crystal	symmetry	case	method	Sommerfeld constant [mJ/(mol K²)]
Ru3Zn	P4/mmm	on the lattice of Co3Zn	PBEsol+DMFT	9.848
TaVTi2Se8	P-1	-	PBEsol+DMFT	38.23
RhIn2	I4/mcm	-	PBEsol+DMFT	3.750
VMoO5	Cm	(010) surface, 5.6 Å film	PBEsol+DMFT	7.441